| Crystal | Space group | Theory | Shear modulus [GPa] | Young's modulus [GPa] | Poisson ratio | Density [g/cm³] | Hydrostatic bulk modulus [GPa] | Universal anisotropy index |
|---|---|---|---|---|---|---|---|---|
| YRhSbO | P4/nmm | DFT-r2SCAN | 36.8 | 97.8 | 0.33 | 7.48 | 89.6 | 1.1 |
| Gd6Co2Ga | Immm | DFT-r2SCAN | 24.3 | 62.6 | 0.29 | 8.22 | 49.6 | 0.22 |
| Na2Li(NH2)3 | P4_2/m | DFT-r2SCAN | 16.7 | 41.9 | 0.25 | 1.61 | 28.2 | 0.35 |
| CeMn3Cr4O12 | Im-3 | r2SCAN+U | 115 | 293 | 0.28 | 5.75 | 219 | 0.06 |